First-principles data

Hf3FeRh2GaAl2 (Imm2, orthorhombic) by r2SCAN → mean Bader charge on hafnium atoms 1.55 e, mean Bader charge on iron atoms -1.70 e, mean Bader charge on rhodium atoms -2.25 e, mean Bader charge on gallium atoms -0.43 e, mean Bader charge on aluminum atoms 0.99 e
Ca2Pd6ZnB (R-3m, rhombohedral) by r2SCAN → mean Bader charge on calcium atoms 1.43 e, mean Bader charge on palladium atoms -0.55 e, mean Bader charge on zinc atoms 0.15 e, mean Bader charge on boron atoms 0.27 e
CrFe7 (Fm-3m, cubic) by r2SCAN → mean Bader charge on chromium atoms 0.50 e, mean Bader charge on iron atoms -0.07 e
Mg5Rh6Zn (Immm) by r2SCAN → mean Bader charge on magnesium atoms 1.59 e, mean Bader charge on rhodium atoms -1.38 e, mean Bader charge on zinc atoms 0.33 e
NaLi2TiF8 (P2/m, monoclinic) by r2SCAN → mean Bader charge on sodium atoms 0.92 e, mean Bader charge on lithium atoms 0.92 e, mean Bader charge on titanium atoms 2.56 e, mean Bader charge on fluorine atoms -0.67 e
CsAlO2 (Fd-3m, cubic) by r2SCAN → mean Bader charge on cesium atoms 0.83 e, mean Bader charge on aluminum atoms 2.57 e, mean Bader charge on oxygen atoms -1.70 e
PdRhO3 (Cmmm) by r2SCAN → mean Bader charge on palladium atoms 1.09 e, mean Bader charge on rhodium atoms 1.55 e, mean Bader charge on oxygen atoms -0.88 e
CaSnSeS (Pmm2) by r²SCAN+rVV10 → mean Bader charge on calcium atoms 1.51 e, mean Bader charge on tin atoms 0.98 e, mean Bader charge on selenium atoms -1.30 e, mean Bader charge on sulfur atoms -1.19 e
Hf4MoZn3 (P4/mmm, tetragonal) by r2SCAN → mean Bader charge on hafnium atoms 1.09 e, mean Bader charge on molybdenum atoms -1.24 e, mean Bader charge on zinc atoms -1.04 e
Ce2AmBi3 (P-3m1, trigonal) by r²SCAN+rVV10 → mean Bader charge on cerium atoms 1.52 e, mean Bader charge on americium atoms 1.29 e, mean Bader charge on bismuth atoms -1.44 e
RhV2Se4 (C2/m, monoclinic) by r2SCAN → mean Bader charge on rhodium atoms 0.32 e, mean Bader charge on vanadium atoms 1.31 e, mean Bader charge on selenium atoms -0.73 e
C5H10N2O6 (P21, monoclinic) by r²SCAN+rVV10 → mean Bader charge on carbon atoms 1.19 e, mean Bader charge on hydrogen atoms 0.42 e, mean Bader charge on oxygen atoms -1.25 e, mean Bader charge on nitrogen atoms -1.31 e
C20H15ClN2O (P-1, triclinic) by r²SCAN+rVV10 → mean Bader charge on carbon atoms 0.13 e, mean Bader charge on hydrogen atoms 0.14 e, mean Bader charge on oxygen atoms -1.22 e, mean Bader charge on nitrogen atoms -1.34 e, mean Bader charge on chlorine atoms -0.77 e
CoPdSb (P4/nmm, tetragonal) by r2SCAN → mean Bader charge on cobalt atoms -0.05 e, mean Bader charge on palladium atoms -0.25 e, mean Bader charge on antimony atoms 0.30 e
Mg2AuZn (Fm-3m, cubic) by r2SCAN → mean Bader charge on magnesium atoms 1.59 e, mean Bader charge on gold atoms -2.30 e, mean Bader charge on zinc atoms -0.88 e
HfNi2B4 (Immm, orthorhombic) by r2SCAN → mean Bader charge on hafnium atoms 1.74 e, mean Bader charge on nickel atoms 0.22 e, mean Bader charge on boron atoms -0.55 e
YMnFeO5 (Pbam) by r²SCAN+U → mean Bader charge on yttrium atoms 2.28 e, mean Bader charge on manganese atoms 2.01 e, mean Bader charge on iron atoms 1.89 e, mean Bader charge on oxygen atoms -1.24 e
beta-CaCu (Pnma) by r2SCAN → mean Bader charge on calcium atoms 1.30 e, mean Bader charge on copper atoms -1.30 e
Na3ScNp2S6 (C2/m, monoclinic) by r2SCAN → mean Bader charge on sodium atoms 0.87 e, mean Bader charge on scandium atoms 1.88 e, mean Bader charge on neptunium atoms 1.88 e, mean Bader charge on sulfur atoms -1.37 e
CaNiIr2Al4 (R-3m, rhombohedral) by r2SCAN → mean Bader charge on calcium atoms 1.38 e, mean Bader charge on nickel atoms -0.96 e, mean Bader charge on iridium atoms -3.73 e, mean Bader charge on aluminum atoms 1.76 e
C4H8ClF2NO2 (P21/c, monoclinic) by r²SCAN+rVV10 → mean Bader charge on carbon atoms 0.78 e, mean Bader charge on hydrogen atoms 0.33 e, mean Bader charge on oxygen atoms -1.24 e, mean Bader charge on nitrogen atoms -1.14 e, mean Bader charge on chlorine atoms -0.76 e, mean Bader charge on fluorine atoms -0.68 e
Fe3S8 (R-3, rhombohedral) by r2SCAN → mean Bader charge on iron atoms 0.87 e, mean Bader charge on sulfur atoms -0.33 e
CrNi6Al (P4/mmm, tetragonal) by r2SCAN → mean Bader charge on chromium atoms 0.87 e, mean Bader charge on nickel atoms -0.48 e, mean Bader charge on aluminum atoms 2.03 e
Sr2Pt3AuIn4 (P-4m2, tetragonal) by r2SCAN → mean Bader charge on strontium atoms 1.47 e, mean Bader charge on platinum atoms -1.34 e, mean Bader charge on gold atoms -0.91 e, mean Bader charge on indium atoms 0.50 e
Mg12InGa3 (P4/mmm, tetragonal) by r2SCAN → mean Bader charge on magnesium atoms 1.16 e, mean Bader charge on indium atoms -3.22 e, mean Bader charge on gallium atoms -3.58 e
Ba2CaAu4Ga3 (P-4m2, tetragonal) by r2SCAN → mean Bader charge on barium atoms 1.29 e, mean Bader charge on calcium atoms 1.34 e, mean Bader charge on gold atoms -1.09 e, mean Bader charge on gallium atoms 0.15 e
Ti6AgBi (Amm2, orthorhombic) by r2SCAN → mean Bader charge on titanium atoms 0.57 e, mean Bader charge on silver atoms -1.81 e, mean Bader charge on bismuth atoms -1.62 e
Ti4PdPt (P4/mmm) by r2SCAN → mean Bader charge on titanium atoms 0.88 e, mean Bader charge on palladium atoms -1.49 e, mean Bader charge on platinum atoms -1.77 e
La5Cu4Zn (P4/mmm, tetragonal) by r2SCAN → mean Bader charge on lanthanum atoms 1.19 e, mean Bader charge on copper atoms -1.22 e, mean Bader charge on zinc atoms -1.11 e
Mn2Pt5Ga (Pbam, orthorhombic) by r2SCAN → mean Bader charge on manganese atoms 1.09 e, mean Bader charge on platinum atoms -0.60 e, mean Bader charge on gallium atoms 0.83 e
ScNi3As2 (C2/m) by r2SCAN → mean Bader charge on scandium atoms 1.62 e, mean Bader charge on nickel atoms -0.08 e, mean Bader charge on arsenic atoms -0.69 e
C28H24Cd2N6O12 (P-1, triclinic) by r²SCAN+rVV10 → mean Bader charge on nitrogen atoms -0.59 e, mean Bader charge on hydrogen atoms 0.18 e, mean Bader charge on cadmium atoms 1.39 e, mean Bader charge on carbon atoms 0.27 e, mean Bader charge on oxygen atoms -0.92 e